First-principles data

| Formula | Symmetry | Case | Method | Remark | Result |
|---|---|---|---|---|---|
| rutile O2Ti | P4_2/mnm | oxygen vacancy defect adjacent to niobium substituting for titanium (Vac_O–Nb_Ti) | DFT-HSE06 | sensitive to the host's soft mode | pair binding energy for Nb_Ti^× + Vac_O^× → (Nb_Ti-Vac_O)^× (energy cost of separating the pair) -0.31 eV |
| wurtzite AlN | - | titanium substituting for aluminum adjacent to beryllium substituting for aluminum (Ti_Al–Be_Al) | DFT-HSE06 | - | pair binding energy for Fermi energy at the valence band edge (energy cost of separating the pair) 0.09 eV; pair binding energy for Fermi energy at mid-gap (energy cost of separating the pair) 0.69 eV; pair binding energy for Fermi energy at the conduction band edge (energy cost of separating the pair) -0.43 eV; pair binding energy for neutral pair from neutral constituents (energy cost of separating the pair) 3.24 eV |